Simulation summary

compound  space group  system  method  result
GaAs, doped with 10^18.1 cm⁻³ Zn, grown at 520 °C with anion share 0.6 and 10^−1 bar of hydrogen, annealed at 400 °C  -  -  VASP (PBEsol with hybrid band edges)  log10 of the holes per cm³ 18.04; log10 of the compensating charge per cm³ 13.16; supersaturation -0.420 eV
LaBiHI$_2$  R$\bar{3}$m  -  r²SCAN  net moment 0.0 μB per atom
zinc-blende beryllium selenide  F$\bar{4}$3m  at 5 gigapascals  GFN1-xTB (tight binding)  volume 16 Å³ per atom
ABW-type RbAlSiO$_4$  -  -  r²SCAN  energy of formation -3.0 eV per atom